[r2SCAN with HSE06 band edges] GaN(0001) covered by Zr (remark: this method failed its lab check): electron barrier = 2.29 eV, hole barrier = 0.87 eV